Calculated properties

Within DFT-r2SCAN, Al4GaN5 (I-4, tetragonal) is found to have a volume of the unit cell of 212.0 Å³, a number of formula units Z of 2 and a volume per atom of 10.60 Å³.
Within r²SCAN+U, Bi6NpO12 (R-3, rhombohedral) is found to have a volume of the unit cell (hexagonal axes, Z = 3) of 928.0 Å³.
Within DFT-HSE06, BeO5Sm2Sr (P222_1, orthorhombic) is found to have a volume of the unit cell (72 atoms) of 885.6 Å³ and a volume per atom of 12.30 Å³.
Within HISS, Ag2Ba3Mg (P4/mmm, tetragonal) is found to have a volume of the unit cell (6 atoms) of 227.7 Å³.